Compound & Symmetry & Theory & Result \\
\hline
Cs$_{2}$AgAs & Cmcm & vdW-DF2 & unit cell volume (Z = 4) 646.8 Å³ \\
MnPt$_{2}$ & Cmcm & DFT (r2SCAN) & volume of the conventional unit cell 179.6 Å³; number of atoms in the cell 12 \\